DFT results

| Crystal | Symmetry | Method | Mean Bader charge (Zr) [e] | Mean Bader charge (Si) [e] |
|---|---|---|---|---|
| Zr5Si | Cmmm | r²SCAN | 0.37 | -1.84 |